Simulation summary

PET-OMat-S (machine-learned potential) gives RuRhCo6 [Pmm2] (-2% biaxial strain in the (001) plane) an atomic volume of 11.5 A^3/atom. r2SCAN+rVV10 predicts that 3R-Nb2CS2 has a shear modulus G of 48.0 GPa, a Young's modulus E of 119 GPa, a transverse contraction ratio of 0.24, a density of 5.44 g/cm3, an incompressibility K of 54.9 GPa and a universal anisotropy factor A_U of 5.9. r²SCAN predicts that CaZr2Ir3 [P4/mmm] has a DOS at E_F of 0.51 per eV per atom. r²SCAN predicts that NbPtB [Cmcm] has an absorption cross section per unit volume of a small sphere in water from 400 to 700 nm of 11 μm²/μm³ and an absorption cross section per unit volume of a small sphere in water from 700 to 1350 nm of 3.8 μm²/μm³. HSE06 + SOC gives a Ga0.5625In0.4375As/Al0.375Ga0.625As0.8125P0.125Sb0.0625 heterostructure on a (001) GaAs substrate a CBO (Al0.375Ga0.625As0.8125P0.125Sb0.0625 relative to Ga0.5625In0.4375As) of 0.683 eV, a VBO (Ga0.5625In0.4375As relative to Al0.375Ga0.625As0.8125P0.125Sb0.0625) of 0.287 eV, a theoretical energy gap of Ga0.5625In0.4375As of 0.784 eV and a theoretical energy gap of Al0.375Ga0.625As0.8125P0.125Sb0.0625 of 1.75 eV. r2SCAN+rVV10 gives amorphous B54Si31Ti15 oxide (remark: a learned potential made the glass) a high-frequency dielectric constant of 2.53 and a static permittivity ε_s of 5.08. HSE06 gives MgSc2Cd [P4/mmm] a theoretical electronic band gap of 0.00 eV. mTASK predicts that Ta2V3N5 [P-6m2] has an electronic density of states near the Fermi level (within about 0.2 eV) of 0.061 states/eV per atom. r²SCAN predicts that KLiTiO3 [Cmcm] has an electron DOS mass m_de of 3.0 m₀, a conduction band effective density of states N_c at 300 K of 1.3e+20 cm^-3, an energy offset of the second conduction band from the first of 0.81 eV, a hole eff. mass of 2.3 m₀, a m*_DOS,h of 6.8 m₀ and an effective density of states at the valence band edge at 300 K of 4.5e+20 cm^-3. r²SCAN predicts that ZrSbAs [P2/m] has a heat of formation of -0.82 eV/atom. mBJ gives Cu2CdGeSeS3 [Cm] (Cm order with 67% unlike pairs) a theoretical electronic band gap of 1.01 eV. r2SCAN+rVV10 gives the orthorhombic MgGeN2(010)/trigonal SrSb2O6(10-12) interface a work of separation W_sep of 1.79 J m-2, a minimum atom–atom distance between film and substrate of 1.85 angstrom and an interface dipole (ID) of 0.18 eV.